Calculated properties

## BaIn2 [Imma]
HSE06 results
conventional cell volume (Z = 4): 391.0 Å³

## Hf4NbWSe6Te6 [P1]
r2SCAN+rVV10 results
unit cell volume (Z = 1): 483.4 Å³
volume per atom: 26.86 Å³

## In2Ga2Al2Sb5As [P1]
MACE-MPA-0 (machine-learned potential) results
cell volume (Z = 1): 366.9 Å³
volume per atom: 30.57 Å³

## Fe5Al3 [Im-3m]
r2SCAN results
unit cell volume (Z = 2): 199.6 Å³

## SrRh2 [Fd-3m]
r2SCAN results
unit cell volume (Z = 8): 460.3 Å³

## NiPd3In2 [P-3m1]
PBEsol results
volume of the unit cell (6 atoms): 93.46 Å³

## W3Pt2 [P63/mmc]
PBEsol results
unit cell volume: 180.0 Å³
number of formula units Z: 2
volume per atom: 18.00 Å³

## M'-YTaO4 [P2/c]
RPBE results
cell volume (Z = 2): 157.9 Å³

## B3Al2N3P2 [R3m]
r2SCAN results
conventional cell volume (hexagonal axes): 316.2 Å³
number of formula units Z: 3
volume per atom: 10.54 Å³

## Ti8O13 [P-1]
r2SCAN results
unit cell volume (Z = 1): 229.1 Å³
volume per atom: 10.91 Å³

## NaCoFeF6 [P-31c]
r2SCAN+U results
cell volume: 230.2 Å³
number of atoms in the cell: 18

## TaNi [Pnma]
HSE06 results
volume of the unit cell (Z = 4): 114.5 Å³
volume per atom: 14.31 Å³